Calculated properties

PBEsol+DMFT run on AuRuSr2Si2 (P-4m2) finished: Sommerfeld parameter γ = 6.108 mJ/(mol K²)